First-principles data

## sodium gadolinium oxide (NaGdO2) (I41/amd)
DFT (r2SCAN) results
formation energy from the elements: -2.97 eV atom⁻¹

## TlCd(NO2)3 (R3), Cd_{i} center
hybrid DFT (HSE06) results
remark: further charges may be stable
charge-state transition level (1+/2+) referenced to the VBM: 2.14 eV
charge-state transition level (1+/2+) under the CBM: 1.72 eV
charge-state transition level (0/1+) referenced to the VBM: 2.91 eV

## NbO2F (P212121)
DFT (r2SCAN) results
V/N: 12.9 Å^3/atom

## LuCuSn (P63mc)
DFT (r2SCAN) results
wavenumber of the lowest-lying optical phonon at the Brillouin zone centre (negative if imaginary): 90.11 cm-1